InGa2S4 in Imm2 | r2SCAN+rVV10 | net moment per formula unit: 0.00 μB